Q: What does r2SCAN+rVV10 give for tetragonal AgBa4Ga5Se12 (#81)?
A: The volume of the conventional unit cell (44 atoms) is 1225 Å³.

Task: estimate the r²SCAN result for Ba7EuZr2Ti6O24 (R3m).
Answer: volume of the conventional unit cell (hexagonal axes) 1603 Å³, number of atoms in the cell 120 and volume per atom 13.36 Å³

Task: estimate the r2SCAN+rVV10 result for cubic Br6CsSb (#216).
Answer: volume of the conventional unit cell 1217 Å³ and number of formula units Z 4

Q: What does PBE give for monoclinic lanthanum magnesium titanate (#14)?
A: The volume of the conventional unit cell is 250.2 Å³, the number of formula units Z is 2 and the volume per atom is 12.51 Å³.